CuInSiTe4 (I-4) by PBEsol => cell volume V 424.3 Å³, number of formula units Z 2, volume per atom 30.31 Å³
SiO2 (Ima2) by revPBE+D3 (remark: doubtful: it relaxed to a cell whose proportions differ from the given one's by over 8%) => cell volume V (Z = 8) 400.1 Å³, volume per atom 16.67 Å³
KFeHgAs (P4/nmm) by r2SCAN => cell volume V (Z = 2) 209.8 Å³
Nb4CrN5 (I4/m) by r²SCAN+rVV10 => cell volume V 207.4 Å³, number of formula units Z 2
IrCo3 (Imm2) by LDA => cell volume V (8 atoms) 88.41 Å³, volume per atom 11.05 Å³
Er2Fe3Al (R-3m) by r2SCAN => cell volume V (hexagonal axes) 303.5 Å³, number of formula units Z 3, volume per atom 16.86 Å³
Ru2Ga (P63/mmc) by PBEsol => cell volume V (Z = 2) 82.52 Å³, volume per atom 13.75 Å³
β-Si3N4 by HSE06 => cell volume V 145.2 Å³, number of formula units Z 2
PbCu2O3 (Pmmn) by PBEsol => cell volume V (12 atoms) 167.3 Å³
NaFe4Sb12 (P1) by r2SCAN => cell volume V (17 atoms) 416.5 Å³
HfRu3AlN3 (P-6m2) by PBEsol => cell volume V (16 atoms) 185.5 Å³
C12H24As2Te2 (P-1) by rVV10 => cell volume V 427.5 Å³, number of formula units Z 1, volume per atom 10.69 Å³
Pt4PdNi5 (P4/mmm) by PBEsol => cell volume V (10 atoms) 127.9 Å³
KCeTiO4 (P4/nmm) by MACE-MPA-0 (machine-learned potential) => cell volume V 203.1 Å³, number of atoms in the cell 14, volume per atom 14.51 Å³
Sc6AlGa3N10 (Amm2) by r2SCAN => cell volume V 424.2 Å³, number of formula units Z 2
Pt10SiGe (P-1) by HSE06 (remark: doubtful: the cells may differ in a second way, such as a distortion that only some of them made, so their differences needn't come from the stated change) => cell volume V 182.8 Å³, number of formula units Z 1
Ta3NbC4 (Cmmm) by PET-MAD-S 1.6 (machine-learned potential) => cell volume V 178.2 Å³, number of formula units Z 2
Be (P63/mmc) by PBE => cell volume V (2 atoms) 15.63 Å³
Ca5Pb3 (P63/mcm) by r²SCAN+rVV10 => cell volume V 521.9 Å³, number of formula units Z 2, volume per atom 32.62 Å³
AlB2-type YB2 by PBE => cell volume V 36.28 Å³, number of formula units Z 1, volume per atom 12.09 Å³
LaAlSe2 (P21) by rMS-RPBEl => cell volume V 202.0 Å³, number of atoms in the cell 8, volume per atom 25.24 Å³
HfNbSi2O7 (C2) by CHGNet 0.3.0 (machine-learned potential) (remark: doubtful: it relaxed to a cell whose proportions differ from the given one's by over 8%) => cell volume V 267.7 Å³, number of atoms in the cell 22
ZnGeN2 (R-3m) by PBEsol+D3 => cell volume V (hexagonal axes) 112.0 Å³, number of atoms in the cell 12
AlPbO3 (P-31m) by PBE0-1/3+SOC => cell volume V 143.9 Å³, number of atoms in the cell 10
Rh2CuSi (Fm-3m) by r2SCAN => cell volume V (16 atoms) 199.0 Å³
CaGa2P2 (P63/mmc) by r²SCAN+rVV10 => cell volume V (10 atoms) 207.2 Å³
K4Ag3O4 (I4/mmm) by r2SCAN => cell volume V (Z = 2) 487.7 Å³
Ca3As4 (Pbam) by r2SCAN => cell volume V 343.0 Å³, number of formula units Z 2
NaCl-type LaSb by PBE => cell volume V (8 atoms) 280.9 Å³
Ta2Ti3C2N3 (P-6m2) by vdW-DF-cx => cell volume V 104.3 Å³, number of atoms in the cell 10
La2Y3LuO9 (P3m1) by r2SCAN => cell volume V 215.4 Å³, number of atoms in the cell 15
Pt3Ga2Al4 (P-3m1) by r2SCAN => cell volume V (Z = 1) 154.8 Å³